At the rVV10 level, AsOF (space group Cc) shows a conventional cell volume (Z = 4) of 196.2 Å³ and a volume per atom of 16.35 Å³.
According to PET-OMat-S (machine-learned potential), WCo (space group Pmma) has a conventional cell volume of 52.61 Å³ and a number of atoms in the cell of 4.
According to LAK, AgCuCoSn (space group Pmmm) has a conventional cell volume (Z = 1) of 63.42 Å³.
According to SOGGA, Ba2SrLa3Ca6 (space group I4mm) has a conventional cell volume of 1020 Å³ and a number of formula units Z of 2.
According to DFT (PBEsol), Y<sub>6</sub>AsSb<sub>5</sub> (space group C2/m) has a conventional cell volume of 664.1 Å³ and a number of formula units Z of 2.
At the r2SCAN+D4 level, P2S19 (space group R3) shows a conventional cell volume (hexagonal axes, 63 atoms) of 1904 Å³.
At the r2SCAN+rVV10 level, C15H8BrCl2FO (space group Pc) shows a conventional cell volume (Z = 2) of 691.0 Å³ and a volume per atom of 12.34 Å³.
At the DFT (PBEsol) level, Lu4SnC2Sb (space group P-6m2) shows a conventional cell volume (Z = 1) of 157.9 Å³.
At the PET-MAD-S 1.6 (machine-learned potential) level, B<sub>2</sub>NSb (space group I-42d) shows a conventional cell volume (Z = 4) of 178.5 Å³ and a volume per atom of 11.15 Å³.
According to r2SCAN+D3(BJ), Cs<sub>3</sub>RbTe<sub>2</sub> (space group P-4m2) has a conventional cell volume of 340.5 Å³, a number of formula units Z of 1 and a volume per atom of 56.75 Å³.
According to PET-OMat-S (machine-learned potential), Y<sub>2</sub>O<sub>3</sub> (space group Pbca) has a conventional cell volume of 580.1 Å³ and a number of formula units Z of 8.
At the HSE06 hybrid DFT level, InHBr2 (space group I4/mcm) shows a conventional cell volume (16 atoms) of 458.8 Å³.
At the vdW-DF-cx level, In<sub>2</sub>Sb<sub>2</sub>Te<sub>5</sub> (space group P-3m1) shows a conventional cell volume (Z = 1) of 277.6 Å³.
At the TPSS level, Bi3GaO (space group Pm-3m) shows a conventional cell volume (Z = 1) of 122.3 Å³ and a volume per atom of 24.46 Å³.
At the HSE06 hybrid DFT level, Li<sub>3</sub>MgW<sub>2</sub>Pd<sub>18</sub> (space group I4mm) shows a conventional cell volume (Z = 2) of 710.1 Å³ and a volume per atom of 14.79 Å³.
At the rev-vdW-DF2 level, ZrZn<sub>2</sub>Ge (space group I4/mmm) shows a conventional cell volume of 138.9 Å³, a number of atoms in the cell of 8 and a volume per atom of 17.36 Å³.
At the MACE-MPA-0+D3(BJ) (machine-learned potential) level, cubic ZrO2 (space group Fm-3m) shows a conventional cell volume of 135.0 Å³, a number of atoms in the cell of 12 and a volume per atom of 11.25 Å³.
According to DFT (PBEsol), LaAg<sub>5</sub>Se<sub>4</sub> (space group C2/m) has a conventional cell volume of 465.8 Å³ and a number of atoms in the cell of 20.
According to PET-MAD-S 1.6 (machine-learned potential), KBaSb (space group F-43m) has a conventional cell volume (12 atoms) of 558.0 Å³ and a volume per atom of 46.50 Å³.
At the DFT (PBEsol) level, PdNiGe<sub>2</sub> (space group Pmn2<sub>1</sub>) shows a conventional cell volume (8 atoms) of 116.4 Å³.
At the r2SCAN meta-GGA level, Ge<sub>2</sub>NbO<sub>6</sub> (space group P2<sub>1</sub>/c) shows a conventional cell volume of 1056 Å³ and a number of formula units Z of 8.
According to DFT (PBEsol), HfZr<sub>2</sub>NbO<sub>8</sub> (space group P2/m) has a conventional cell volume (Z = 1) of 127.0 Å³ and a volume per atom of 10.58 Å³.
At the DFT (PBEsol) level, Li<sub>2</sub>HfWO<sub>6</sub> (space group P4/m) shows a conventional cell volume of 114.7 Å³ and a number of formula units Z of 1.
According to HSE06+D3, OsO<sub>2</sub> (space group P4<sub>2</sub>/mnm) has a conventional cell volume (6 atoms) of 63.36 Å³.